Calculated properties

[r2SCAN+rVV10] La5SiTe4 (I4/m): cell volume V (Z = 2) = 663.6 Å³
[PET-OMAD-S (machine-learned potential)] rock-salt PbSe: cell volume = 227.5 Å³, number of formula units Z = 4
[r2SCAN+D4] P₃N₄H₂Br₇ (Cm, monoclinic): unit cell volume = 752.3 Å³, number of atoms in the cell = 32
[DFT-PBEsol] CuPt-ordered In2PAs (R3m): unit cell volume (hexagonal axes) = 320.8 Å³, number of atoms in the cell = 12
[DFT-PBE] B2 AlCo (Pm-3m): unit-cell volume = 23.19 Å³, number of formula units Z = 1, volume per atom = 11.59 Å³
[r2SCAN+rVV10] HfCo₃Al₂ (P4/mmm, tetragonal): unit cell volume = 75.12 Å³, number of formula units Z = 1, volume per atom = 12.52 Å³
[r2SCAN+U] Fr₂LiCeCl₆ (Fm3̄m, cubic): unit cell volume (40 atoms) = 1243 Å³
[DFT-PBE] Sr₂SnS₃F₂ (Pnma, orthorhombic): unit cell volume (Z = 4) = 692.2 Å³
[DFT-PBE] NdMn2BP (Cmcm): volume of the unit cell (Z = 4) = 288.6 Å³
[DFT (LDA)] KAsN2 (Fd-3m): conventional cell volume = 524.1 Å³, number of atoms in the cell = 32
[SOGGA] Na2BrCl (P4/mmm): volume of the conventional unit cell = 95.21 Å³, number of formula units Z = 1
[DFT-PBEsol] Al₄Co₄Ni₄CuAg₃ (Immm, orthorhombic): unit cell volume (32 atoms) = 390.6 Å³
[MACE-MPA-0 (machine-learned potential)] TiAl₂ (Cmcm, orthorhombic): volume of the unit cell (Z = 4) = 191.2 Å³
[DFT-r2SCAN] Hf₃N₄ (I4/mmm, tetragonal): volume of the conventional unit cell (Z = 2) = 176.8 Å³, volume per atom = 12.63 Å³
[vdW-DF-cx] CuPbO₂ (P4mm, tetragonal) (remark: doubtful: it relaxed to a cell whose proportions differ from the given one's by over 8%): cell volume V = 54.27 Å³, number of formula units Z = 1
[DFT-r2SCAN] Cu₃AsS₂ (Imm2, orthorhombic): unit cell volume = 203.3 Å³, number of atoms in the cell = 12